{"compound": "CaHfPt2As2", "space_group": "P63/mmc", "method": "DFT-r2SCAN", "net magnetic moment [μB/formula unit]": 0.00}
{"compound": "trigonal Ti2CrCN2", "space_group": "P-3m1", "method": "DFT-PBE", "remark": "another spin order may be lower", "total spin moment per formula unit [μB]": 2.38}
{"compound": "tetragonal AgCa2YS4", "space_group": "I4/mmm", "method": "DFT-HSE06", "total magnetic moment [μB per formula unit]": 0.00}
{"compound": "tetragonal FeCo2Ni", "space_group": "P4/mmm", "method": "DFT-r2SCAN", "magnetic moment [μB/formula unit]": 7.07}
{"compound": "trigonal LiAcTeF2", "space_group": "P-3m1", "method": "DFT-HSE06", "total magnetic moment [μB per formula unit]": 0.00}
{"compound": "monoclinic Mn3Fe2Se6", "space_group": "C2", "method": "DFT-r2SCAN", "net magnetic moment [μB/formula unit]": 0.00}
{"compound": "rhombohedral Sr2Bi2NiTe2O12", "space_group": "R-3", "method": "DFT-HSE06", "remark": "another spin order may be lower", "net moment [μB/formula unit]": 2.00}
{"compound": "orthorhombic TlNiGaO4", "space_group": "Imma", "method": "r2SCAN+U", "total magnetic moment [μB/formula unit]": 0.00}
{"compound": "triclinic Ba8CuZnGa2N8", "space_group": "P-1", "method": "optB86b-vdW", "magnetic moment [μB per formula unit]": 0.00}
{"compound": "rhombohedral CdInPS", "space_group": "R3m", "method": "r2SCAN+rVV10", "total magnetic moment per formula unit [μB]": 0.00}
{"compound": "tetragonal SrCoPO2", "space_group": "P4/mmm", "method": "revPBE", "remark": "another spin order may be lower", "net magnetic moment [μB per formula unit]": 1.09}
{"compound": "tetragonal BaCuSi2O6", "space_group": "I4/mmm", "method": "r2SCAN+rVV10", "total spin moment per formula unit [μB]": 0.00}
{"compound": "monoclinic K12Fe24O41", "space_group": "Cm", "method": "r2SCAN+U", "remark": "the magnetic order is undecided", "total magnetic moment [μB/formula unit]": 20.00}
{"compound": "orthorhombic CrO2Cl2", "space_group": "Pmmn", "method": "DFT-PBE", "magnetic moment per formula unit [μB]": 0.00}
{"compound": "cubic PtGaGe", "space_group": "F-43m", "method": "DFT-r2SCAN", "net moment per formula unit [μB]": 0.00}
{"compound": "monoclinic Be5Te3Se2", "space_group": "C2", "method": "DFT-r2SCAN", "total magnetic moment per formula unit [μB]": 0.00}
{"compound": "hexagonal TmMg3", "space_group": "P63/mmc", "method": "DFT-r2SCAN", "remark": "4f moments left out", "net moment per formula unit [μB]": 0.00}
{"compound": "HgSbP", "space_group": "P3m1", "method": "rev-vdW-DF2", "total magnetization per formula unit [Bohr magnetons]": 0.00}
{"compound": "CaGaC3", "space_group": "Pmmm", "method": "DFT-r2SCAN", "magnetic moment [μB per formula unit]": 0.00}
{"compound": "rhombohedral MgTiN2", "space_group": "R-3m", "method": "r2SCAN+rVV10", "total spin moment [μB per formula unit]": 0.00}
{"compound": "hexagonal LaNi2Al3", "space_group": "P6/mmm", "method": "DFT-r2SCAN", "total magnetization [μB per formula unit]": 0.00}
{"compound": "tetragonal HfTa2Fe", "space_group": "P4/mmm", "method": "DFT (LDA)", "total spin moment [μB per formula unit]": 0.40}
{"compound": "orthorhombic BaMg2IrH8", "space_group": "Pmmm", "method": "DFT-r2SCAN", "net magnetic moment [μB per formula unit]": 0.00}
{"compound": "tetragonal Hg2SnSiAs4", "space_group": "I-4", "method": "r2SCANh", "magnetic moment [μB per formula unit]": 0.00}
{"compound": "orthorhombic Fe3GaAlB3", "space_group": "Cmcm", "method": "DFT-r2SCAN", "magnetic moment [μB/formula unit]": 0.00}
{"compound": "monoclinic Ga4O5", "space_group": "C2/m", "method": "DFT-r2SCAN", "total magnetic moment [μB per formula unit]": 0.00}
{"compound": "Nb18O19", "space_group": "P4/mmm", "method": "r2SCANh", "magnetic moment [μB per formula unit]": 0.44}
{"compound": "CeMg2P2", "space_group": "P-3m1", "method": "DFT-r2SCAN", "total magnetic moment [μB per formula unit]": 0.00}
{"compound": "monoclinic Y4Sc2O9", "space_group": "C2/m", "method": "DFT-r2SCAN", "total magnetization [μB per formula unit]": 0.00}
{"compound": "FeOsRhGe", "space_group": "F-43m", "method": "HISS", "remark": "another spin order may be lower", "total magnetization per formula unit [Bohr magnetons]": 4.99}
{"compound": "cubic Pd2IrSb", "space_group": "Fm-3m", "method": "DFT-r2SCAN", "net moment [μB/formula unit]": 0.00}
{"compound": "monoclinic Pd4AsS7", "space_group": "P21", "method": "DFT-r2SCAN", "magnetic moment [μB/formula unit]": 0.00}